At the optB86b-vdW level, Sc2Cu4Al5Ga (Cmmm) (remark: doubtful: it includes the strain energy of another functional's geometry) shows a formation energy referenced to the P6/mmm phases of ScCu2Al3 and ScCu2Ga3 of -6.274 meV per atom.